TlP2IO8 [C2/m]; r²SCAN; hole mass (along [10−1]) 0.96 m_e; hole mass (at 2° from [101]) 2.1 m_e; hole mass (along b) 4.0 m_e